Computed values

When B$_{4}$FeGd [Pbam] is calculated with r²SCAN, harmonic, the highest lattice vibrational frequency from the r2SCAN meta-GGA is 920 cm-1, the minimum r2SCAN phonon frequency at cell-doubling zone-boundary points (negative if imaginary) is 66 cm-1, the r2SCAN ratio of the top to the bottom of the first phonon gap (1 if gapless) is 1.17 and the r2SCAN harmonic volumetric specific heat at 298 K is 2.792 MJ/(m³·K).